Compound & Space group & Functional & Remark & Result \\
\hline
ordered Hf0.5Ti0.5Ni3 & Cmmm & r2SCAN & - & unit-cell volume (16 atoms) 193.2 Å³; volume per atom 12.08 Å³ \\
CuVO3 & Im-3 & r2SCAN & - & unit-cell volume 375.3 Å³; number of formula units Z 8; volume per atom 9.381 Å³ \\
BaCd2Pb3S6 & C2/m & r2SCAN & - & unit-cell volume 613.2 Å³; number of atoms in the cell 24 \\
MoSb11As12Te36 & Pm & r2SCAN+rVV10 & - & unit-cell volume 1870 Å³; number of formula units Z 1; volume per atom 31.17 Å³ \\
Na2CdBr4 & Cmmm & r2SCAN & - & unit-cell volume 410.6 Å³; number of formula units Z 2; volume per atom 29.33 Å³ \\
BeAs2O6 & C2 & r2SCAN & - & unit-cell volume (Z = 2) 218.0 Å³ \\
ordered In0.2Ga0.8As & Cm & PBEsol & - & unit-cell volume (20 atoms) 474.6 Å³; volume per atom 23.73 Å³ \\
USn & Pm-3m & PBEsol & - & unit-cell volume 49.86 Å³; number of atoms in the cell 2; volume per atom 24.93 Å³ \\
cubic perovskite BaSiO3 & Pm-3m & HSE06 & - & unit-cell volume (5 atoms) 53.80 Å³ \\
LaFeIrSi2 & I-4m2 & PET-OMat-S (machine-learned potential) & - & unit-cell volume 171.4 Å³; number of atoms in the cell 10 \\
ordered Cd0.8Zn0.2S0.6Se0.4 & Imm2 & r2SCAN & - & unit-cell volume (20 atoms) 506.9 Å³ \\
Ba2SrCaS4 & Cmmm & PBEsol & - & unit-cell volume 456.9 Å³; number of formula units Z 2; volume per atom 28.56 Å³ \\
Fr2Tl2IBr3 & Pm & r2SCAN & - & unit-cell volume 368.8 Å³; number of formula units Z 1; volume per atom 46.10 Å³ \\
SrCaCrNbO6 & Pc & PBEsol & - & unit-cell volume (20 atoms) 232.6 Å³ \\
BiCoO3 & Cc & r2SCAN+U & - & unit-cell volume 243.8 Å³; number of formula units Z 4 \\
Ni8Ga & I4/mmm & HSE06 & doubtful: the cell isn't fully relaxed & unit-cell volume (Z = 2) 202.1 Å³; volume per atom 11.23 Å³ \\